r2SCAN + spin-orbit coupling run on AgAlSe₂ (silver aluminum selenide) in P4₂/m, conduction electrons finished: S at carrier concentration 1e+18 cm⁻³ and T = 600 K = -533 μV K⁻¹, S at carrier concentration 1e+19 cm⁻³ and T = 600 K = -336 μV K⁻¹, S at carrier concentration 1e+20 cm⁻³ and T = 600 K = -155 μV K⁻¹, S at carrier concentration 1e+21 cm⁻³ and T = 600 K = -87 μV K⁻¹
HSE06 run on sulvanite Cu3VS4 in P-43m, V on Cu's site finished: (0/+) level relative to the valence band maximum = 0.67 eV, (0/+) level's depth below the conduction band minimum = 1.36 eV, (-/0) level relative to the valence band maximum = 1.40 eV, (-/0) level's depth below the conduction band minimum = 0.64 eV